* LaPdF6 (No. 2): r²SCAN effective hole mass 9° away from the [110] direction 13 m_0, effective hole mass 16° away from the [1−11] direction 24 m_0
* MnSn3Br6Cl2 (No. 12): r2SCAN+U+rVV10 effective hole mass 12° away from the [10−1] direction 0.60 m_0, hole mass along the b-axis 1.0 m_0, effective hole mass 31° away from the [101] direction 1.6 m_0
* Tl2PdF5 (No. 123): r²SCAN hole effective mass along the c axis 0.18 m_0
* CsAsH2 (Pmmn): r2SCAN+rVV10 hole mass along the b-axis 0.36 m_0, hole effective mass along the a axis 1.1 m_0, hole effective mass along the c axis 2.2 m_0
* Sr3ZnCoO6 (C2/c): r2SCAN+U hole effective mass at 29 degrees from the direction perpendicular to the bc plane 1.4 m_0, effective hole mass along a direction tilted 29° from the c axis 5.5 m_0, hole mass along the b-axis 7.6 m_0
* NaCuThSe3 (No. 63): r2SCAN+rVV10 hole effective mass along the a axis 0.76 m_0, hole effective mass along the c axis 2.6 m_0, hole mass along the b-axis 2.9 m_0
* CsSrHgF6 (No. 74): r²SCAN hole effective mass along the a axis 8.9 m_0, hole effective mass along the c axis 8.9 m_0
* Ni(OH)2 (No. 8): r2SCAN+U effective hole mass along a direction tilted 4° from the c axis 1.2 m_0, hole mass along the b-axis 3.2 m_0, hole effective mass at 4 degrees from the direction perpendicular to the bc plane 9.8 m_0
* Fe2GeI8 (No. 12): r2SCAN+U+rVV10 hole mass along the b-axis 3.9 m_0, hole effective mass at 31° from the c* axis 4.5 m_0, effective hole mass 7° away from the [10−1] direction 6.0 m_0
* PuBrCl3 (Cmcm): r2SCAN+rVV10 hole mass along the b-axis 1.4 m_0, hole effective mass along the a axis 13 m_0, hole effective mass along the c axis 20 m_0